HSE06+SOC gives positive charge carriers (holes) in YBO3 [Cmcm] a Seebeck coefficient (1e+18 cm⁻³ doping, 900 K) of 803 uV/K, a Seebeck coefficient (1e+19 cm⁻³ doping, 900 K) of 604 uV/K, a Seebeck coefficient (1e+20 cm⁻³ doping, 900 K) of 406 uV/K and a Seebeck coefficient (1e+21 cm⁻³ doping, 900 K) of 207 uV/K. r²SCAN+SOC predicts that electron carriers in Ba2OsH6 [Fm-3m] has a Seebeck coefficient (1e+18 cm⁻³ doping, 900 K) of -785 uV/K, a Seebeck coefficient (1e+19 cm⁻³ doping, 900 K) of -586 uV/K, a Seebeck coefficient (1e+20 cm⁻³ doping, 900 K) of -388 uV/K and a Seebeck coefficient (1e+21 cm⁻³ doping, 900 K) of -186 uV/K. HSE06+SOC predicts that positive charge carriers (holes) in Cs2HgPdCl6 [I4/mmm] has a Seebeck coefficient (1e+18 cm⁻³ doping, 900 K) of 711 uV/K, a Seebeck coefficient (1e+19 cm⁻³ doping, 900 K) of 512 uV/K, a Seebeck coefficient (1e+20 cm⁻³ doping, 900 K) of 314 uV/K and a Seebeck coefficient (1e+21 cm⁻³ doping, 900 K) of 122 uV/K. HSE06+SOC gives positive charge carriers (holes) in RbBF4 [Pnma] (remark: The holes are so heavy that they may hop rather than move in bands, which the calculation assumes) a Seebeck coefficient (1e+18 cm⁻³ doping, 900 K) of 961 uV/K, a Seebeck coefficient (1e+19 cm⁻³ doping, 900 K) of 762 uV/K, a Seebeck coefficient (1e+20 cm⁻³ doping, 900 K) of 564 uV/K and a Seebeck coefficient (1e+21 cm⁻³ doping, 900 K) of 365 uV/K. r²SCAN+SOC predicts that positive charge carriers (holes) in CaYAlO4 [I4mm] has a Seebeck coefficient (1e+18 cm⁻³ doping, 900 K) of 748 uV/K, a Seebeck coefficient (1e+19 cm⁻³ doping, 900 K) of 550 uV/K, a Seebeck coefficient (1e+20 cm⁻³ doping, 900 K) of 354 uV/K and a Seebeck coefficient (1e+21 cm⁻³ doping, 900 K) of 182 uV/K. r²SCAN+SOC gives electron carriers in AlSiO3 [P-31m] a Seebeck coefficient (1e+18 cm⁻³ doping, 900 K) of -889 uV/K, a Seebeck coefficient (1e+19 cm⁻³ doping, 900 K) of -690 uV/K, a Seebeck coefficient (1e+20 cm⁻³ doping, 900 K) of -492 uV/K and a Seebeck coefficient (1e+21 cm⁻³ doping, 900 K) of -294 uV/K. HSE06+SOC predicts that positive charge carriers (holes) in CaP7 [P2_1/c] has a Seebeck coefficient (1e+18 cm⁻³ doping, 900 K) of 707 uV/K, a Seebeck coefficient (1e+19 cm⁻³ doping, 900 K) of 509 uV/K, a Seebeck coefficient (1e+20 cm⁻³ doping, 900 K) of 312 uV/K and a Seebeck coefficient (1e+21 cm⁻³ doping, 900 K) of 124 uV/K. HSE06+SOC predicts that electron carriers in CsB3O5 [P2_12_12_1] has a Seebeck coefficient (1e+18 cm⁻³ doping, 900 K) of -558 uV/K, a Seebeck coefficient (1e+19 cm⁻³ doping, 900 K) of -362 uV/K and a Seebeck coefficient (1e+20 cm⁻³ doping, 900 K) of -176 uV/K. r²SCAN+SOC gives holes in Mg2OS [Pmmn] a Seebeck coefficient (1e+18 cm⁻³ doping, 900 K) of 709 uV/K, a Seebeck coefficient (1e+19 cm⁻³ doping, 900 K) of 510 uV/K, a Seebeck coefficient (1e+20 cm⁻³ doping, 900 K) of 312 uV/K and a Seebeck coefficient (1e+21 cm⁻³ doping, 900 K) of 118 uV/K. HSE06 gives positive charge carriers (holes) in CsSmS2 [P6_3/mmc] a Seebeck coefficient (1e+18 cm⁻³ doping, 900 K) of 773 uV/K, a Seebeck coefficient (1e+19 cm⁻³ doping, 900 K) of 575 uV/K, a Seebeck coefficient (1e+20 cm⁻³ doping, 900 K) of 378 uV/K and a Seebeck coefficient (1e+21 cm⁻³ doping, 900 K) of 194 uV/K. r²SCAN+SOC predicts that electron carriers in BiN2F5 [Immm] has a Seebeck coefficient (1e+18 cm⁻³ doping, 900 K) of -718 uV/K, a Seebeck coefficient (1e+19 cm⁻³ doping, 900 K) of -520 uV/K, a Seebeck coefficient (1e+20 cm⁻³ doping, 900 K) of -324 uV/K and a Seebeck coefficient (1e+21 cm⁻³ doping, 900 K) of -146 uV/K. r²SCAN+SOC gives positive charge carriers (holes) in HfZrON2 [I4mm] a Seebeck coefficient (1e+18 cm⁻³ doping, 900 K) of 778 uV/K, a Seebeck coefficient (1e+19 cm⁻³ doping, 900 K) of 580 uV/K, a Seebeck coefficient (1e+20 cm⁻³ doping, 900 K) of 382 uV/K and a Seebeck coefficient (1e+21 cm⁻³ doping, 900 K) of 185 uV/K. r²SCAN+SOC predicts that electron carriers in Mg2PtSi [P6_3/mmc] (remark: The undoped crystal's own electrons and holes change the coefficient by 10 μV/K or more up to 10²¹ per cm³ at 300 K, up to 10²¹ at 600 K and up to 10²¹ at 900 K, and the second set's often at heavier doping and lower temperature too. Those values, of which some even have their sign reversed, hang on the overlap, and on giving electrons and holes the same relaxation time) has a Seebeck coefficient (1e+18 cm⁻³ doping, 900 K) of 2 uV/K and a Seebeck coefficient (1e+19 cm⁻³ doping, 900 K) of 2 uV/K. r²SCAN+SOC predicts that positive charge carriers (holes) in Ba2Ag2TeSF2 [P4mm] has a Seebeck coefficient (1e+18 cm⁻³ doping, 900 K) of 661 uV/K, a Seebeck coefficient (1e+19 cm⁻³ doping, 900 K) of 463 uV/K, a Seebeck coefficient (1e+20 cm⁻³ doping, 900 K) of 271 uV/K and a Seebeck coefficient (1e+21 cm⁻³ doping, 900 K) of 125 uV/K. HSE06+SOC predicts that positive charge carriers (holes) in CuInS2 [Pna2_1] has a Seebeck coefficient (1e+18 cm⁻³ doping, 900 K) of 722 uV/K, a Seebeck coefficient (1e+19 cm⁻³ doping, 900 K) of 530 uV/K, a Seebeck coefficient (1e+20 cm⁻³ doping, 900 K) of 334 uV/K and a Seebeck coefficient (1e+21 cm⁻³ doping, 900 K) of 153 uV/K. HSE06 predicts that positive charge carriers (holes) in rhombohedral HoOF has a Seebeck coefficient (1e+18 cm⁻³ doping, 900 K) of 814 uV/K, a Seebeck coefficient (1e+19 cm⁻³ doping, 900 K) of 616 uV/K, a Seebeck coefficient (1e+20 cm⁻³ doping, 900 K) of 417 uV/K and a Seebeck coefficient (1e+21 cm⁻³ doping, 900 K) of 220 uV/K. HSE06+SOC gives electron carriers in La2GeWO8 [I-4] a Seebeck coefficient (1e+18 cm⁻³ doping, 900 K) of -761 uV/K, a Seebeck coefficient (1e+19 cm⁻³ doping, 900 K) of -563 uV/K, a Seebeck coefficient (1e+20 cm⁻³ doping, 900 K) of -364 uV/K and a Seebeck coefficient (1e+21 cm⁻³ doping, 900 K) of -169 uV/K. HSE06+SOC predicts that positive charge carriers (holes) in InSiTe3 [C2/m] has a Seebeck coefficient (1e+18 cm⁻³ doping, 900 K) of 415 uV/K, a Seebeck coefficient (1e+19 cm⁻³ doping, 900 K) of 457 uV/K, a Seebeck coefficient (1e+20 cm⁻³ doping, 900 K) of 273 uV/K and a Seebeck coefficient (1e+21 cm⁻³ doping, 900 K) of 114 uV/K. HSE06+SOC gives electron carriers in Na2OsO4 [P-62m] (remark: The electrons are so heavy that they may hop rather than move in bands, which the calculation assumes) a Seebeck coefficient (1e+18 cm⁻³ doping, 900 K) of -855 uV/K, a Seebeck coefficient (1e+19 cm⁻³ doping, 900 K) of -676 uV/K, a Seebeck coefficient (1e+20 cm⁻³ doping, 900 K) of -478 uV/K and a Seebeck coefficient (1e+21 cm⁻³ doping, 900 K) of -279 uV/K. HSE06+SOC gives positive charge carriers (holes) in cubic double perovskite Ba2ScTaO6 a Seebeck coefficient (1e+18 cm⁻³ doping, 900 K) of 850 uV/K, a Seebeck coefficient (1e+19 cm⁻³ doping, 900 K) of 652 uV/K, a Seebeck coefficient (1e+20 cm⁻³ doping, 900 K) of 453 uV/K and a Seebeck coefficient (1e+21 cm⁻³ doping, 900 K) of 255 uV/K. r²SCAN+SOC predicts that electrons in LaCuSe2 [P21/c] has a Seebeck coefficient (1e+18 cm⁻³ doping, 900 K) of -611 uV/K, a Seebeck coefficient (1e+19 cm⁻³ doping, 900 K) of -419 uV/K, a Seebeck coefficient (1e+20 cm⁻³ doping, 900 K) of -240 uV/K and a Seebeck coefficient (1e+21 cm⁻³ doping, 900 K) of -112 uV/K. HSE06+SOC predicts that electron carriers in CuN3 [I4_1/amd] has a Seebeck coefficient (1e+18 cm⁻³ doping, 900 K) of -664 uV/K, a Seebeck coefficient (1e+19 cm⁻³ doping, 900 K) of -467 uV/K, a Seebeck coefficient (1e+20 cm⁻³ doping, 900 K) of -286 uV/K and a Seebeck coefficient (1e+21 cm⁻³ doping, 900 K) of -146 uV/K. HSE06+SOC gives electron carriers in Sr2ScGaS5 [Cmc2_1] a Seebeck coefficient (1e+18 cm⁻³ doping, 900 K) of -626 uV/K, a Seebeck coefficient (1e+19 cm⁻³ doping, 900 K) of -428 uV/K, a Seebeck coefficient (1e+20 cm⁻³ doping, 900 K) of -239 uV/K and a Seebeck coefficient (1e+21 cm⁻³ doping, 900 K) of -77 uV/K. HSE06+SOC predicts that electrons in CeHf7O16 [P1] (remark: The electrons are so heavy that they may hop rather than move in bands, which the calculation assumes) has a Seebeck coefficient (1e+18 cm⁻³ doping, 900 K) of -870 uV/K, a Seebeck coefficient (1e+19 cm⁻³ doping, 900 K) of -671 uV/K, a Seebeck coefficient (1e+20 cm⁻³ doping, 900 K) of -473 uV/K and a Seebeck coefficient (1e+21 cm⁻³ doping, 900 K) of -273 uV/K.